Simulation summary

DFT-PBE run on scandium niobate (#115) finished: cell volume (Z = 1) = 64.76 Å³, volume per atom = 10.79 Å³